DFT results

LiKSe (P4/nmm, no. 129) / SCAN / volume of the unit cell: 145.4 Å³ / number of atoms in the cell: 6
m-ZrO2 / DFT-PBE (remark: doubtful) / volume of the unit cell: 144.2 Å³ / number of atoms in the cell: 12 / volume per atom: 12.02 Å³